Simulation summary

| Formula | Symmetry | Method | Result |
|---|---|---|---|
| O3TiY | #221 | DFT (r2SCAN) | unit cell volume (Z = 1) 57.75 Å³ |
| In2NAs | P3m1 | AM05 | unit cell volume (4 atoms) 85.40 Å³ |
| BaGeMg | #129 | DFT (r2SCAN) | unit cell volume (Z = 2) 172.5 Å³ |
| Nb5Mn4Cu | P4/mmm | MACE-MPA-0 (machine-learned potential) | unit cell volume (Z = 1) 146.8 Å³; volume per atom 14.68 Å³ |
| AuPd4 | #139 | r2SCAN+SOC | unit cell volume 155.1 Å³; number of atoms in the cell 10; volume per atom 15.51 Å³ |
| Fe3LaSi2 | #191 | DFT-PBEsol | unit cell volume (Z = 1) 86.18 Å³ |
| AlAs2In3P2 | #160 | DFT (r2SCAN) | unit cell volume (hexagonal axes, 24 atoms) 615.9 Å³ |
| BaHfLi2SSe3 | #8 | BEEF-vdW | unit cell volume 434.2 Å³; number of formula units Z 2 |
| HgMgO3Zn | #156 | DFT-PBEsol | unit cell volume 66.22 Å³; number of formula units Z 1; volume per atom 11.04 Å³ |
| chalcopyrite copper gallium selenide | #122 | optB86b-vdW | unit cell volume 355.0 Å³; number of atoms in the cell 16 |
| nickel chromate | #13 | hybrid DFT (HSE06) | unit cell volume 114.8 Å³; number of formula units Z 2 |
| HfCl4 | I-42m | vdW-DF-cx | unit cell volume 312.2 Å³; number of formula units Z 2 |
| NbPtS8Sn2 | #10 | rVV10 | unit cell volume (12 atoms) 267.0 Å³ |
| Mn2Ta | #194 | DFT-PBEsol | unit cell volume (12 atoms) 152.0 Å³ |
| pyrochlore cadmium pyrotantalate | - | DFT (r2SCAN) | unit cell volume 1122 Å³; number of formula units Z 8; volume per atom 12.75 Å³ |
| AsCdGe2P3Zn | #1 | DFT (r2SCAN) | unit cell volume 174.4 Å³; number of formula units Z 1 |
| N8Nb3Ta5 | #38 | r2SCAN+D3(BJ)+SOC | unit cell volume 336.2 Å³; number of formula units Z 2 |
| Cd2SeTe | #122 | DFT-PBEsol | unit cell volume 496.0 Å³; number of atoms in the cell 16 |
| pyrite-type NiS2 | Pa-3 | DFT-PBEsol | unit cell volume (12 atoms) 168.5 Å³ |
| CuHg2GaTe3S | P1 | DFT (LDA) | unit cell volume 219.6 Å³; number of formula units Z 1 |
| Ag16Cd8S32Si7Zr | #8 | r2SCANh | unit cell volume (Z = 2) 2884 Å³ |
| cesium chloroplatinate | #225 | DFT-PBE | unit cell volume (Z = 4) 1185 Å³ |
| Th2Ta3O11 | Cm | DFT (r2SCAN) | unit cell volume (Z = 2) 439.4 Å³ |
| CdTe2Zn | #156 | hybrid DFT (HSE06) | unit cell volume 256.7 Å³; number of atoms in the cell 8 |
| CdCu7 | #225 | GFN1-xTB (tight binding) | unit cell volume 464.1 Å³; number of formula units Z 4 |
| Ir3MoRu3Ta | #187 | DFT-PBEsol | unit cell volume 113.7 Å³; number of atoms in the cell 8 |
| As6Ga5In | #156 | hybrid DFT (HSE06) | unit cell volume (12 atoms) 286.1 Å³ |
| orthorhombic yttrium trifluoride | - | PET-OMATPES (a learned potential that was trained on r2SCAN), at its own relaxed structure and not DFT's | unit cell volume 191.0 Å³; number of formula units Z 4 |
| GeS5Sn3Te3 | #156 | r2SCAN+D3(BJ) | unit cell volume 305.8 Å³; number of formula units Z 1; volume per atom 25.49 Å³ |
| InAl5As6 | P3m1 | MACE-MPA-0+D3(BJ) (machine-learned potential) | unit cell volume 284.4 Å³; number of atoms in the cell 12 |
| CrNb5 | #65 | hybrid DFT (HSE06) | unit cell volume 201.7 Å³; number of atoms in the cell 12 |
| AgO2Y | #194 | MACE-MPA-0 (machine-learned potential) | unit cell volume 137.5 Å³; number of atoms in the cell 8 |